Simulation summary

tetragonal TbZnAsO (P4/nmm, No. 129); PBEsol, harmonic; upper-to-lower edge frequency ratio of the lowest phonon band gap (PBEsol, 1 if no gap): 1.37; harmonic ZPVE at the GGA-PBEsol level: 38.8 meV per atom; harmonic lattice entropy at 298 K from PBEsol phonons: 126.8 J/(mol K); constant-volume heat capacity at 298 K (PBEsol, harmonic approximation): 89.6 J/(mol K)
CsBiOSe (P4/nmm); PBEsol, harmonic; upper-to-lower edge frequency ratio of the lowest phonon band gap (PBEsol, 1 if no gap): 1.08; harmonic ZPVE at the GGA-PBEsol level: 25.1 meV per atom; harmonic lattice entropy at 298 K from PBEsol phonons: 182.0 J/(mol K); constant-volume heat capacity at 298 K (PBEsol, harmonic approximation): 94.0 J/(mol K)